Calculated properties

We ran DFT-HSE06 on Al on Zn's site next to interstitial H in InGaZnO4 [P2/m] (an ordered alloy) (remark: shallow levels aren't counted) and found that its only stable charge is 2 e.